indium fluoride (In$_{2}$F$_{3}$) (C2/m) by HSE06 → shortest distance from F to its first shell of neighbours 2.169 Å, longest distance from F to its first shell of neighbours 2.897 Å